We ran PBEsol on Cu4Hg2Si2S4Te3Se in P1, No. 1 and found that its volume of the unit cell is 354.7 Å³ and its number of formula units Z is 1.
When V2MnRu2Ir in I4/mmm, No. 139 is calculated with HSE06 (remark: not the ground state), the volume of the unit cell (24 atoms) is 331.5 Å³ and the volume per atom is 13.81 Å³.
We ran PBE on WMoN2 in P3m1, No. 156 and found that its volume of the unit cell (4 atoms) is 47.41 Å³ and its volume per atom is 11.85 Å³.
We ran PET-OMat-S (machine-learned potential) on WTiN2 in P-3m1, No. 164 and found that its volume of the unit cell (Z = 1) is 39.94 Å³.
We ran PET-OMat-S (machine-learned potential) on Co2Cu in P-3m1, No. 164 and found that its volume of the unit cell is 33.51 Å³, its number of atoms in the cell is 3 and its volume per atom is 11.17 Å³.
We ran PBEsol on Li3BiBrCl5 in P1, No. 1 and found that its volume of the unit cell (10 atoms) is 224.2 Å³.
We ran r2SCAN on In5AlAs6 in P3m1, No. 156 and found that its volume of the unit cell is 330.1 Å³ and its number of formula units Z is 1.
We ran GAM on Ta2Ru in P4/mmm, No. 123 and found that its volume of the unit cell (Z = 2) is 99.90 Å³.
We ran r2SCAN on Mg2Ir2Zn3 in C2/m, No. 12 and found that its volume of the unit cell (14 atoms) is 224.3 Å³ and its volume per atom is 16.02 Å³.
When ZnTa2N4 in Fd-3m, No. 227 is calculated with LDA, the volume of the unit cell is 643.3 Å³ and the number of atoms in the cell is 56.
We ran PBEsol on Zn2Ta2O7 in Fd-3m and found that its volume of the unit cell (Z = 8) is 1051 Å³ and its volume per atom is 11.94 Å³.
When VRuRhAl in F-43m, No. 216 is calculated with r2SCAN, the volume of the unit cell (16 atoms) is 214.1 Å³ and the volume per atom is 13.38 Å³.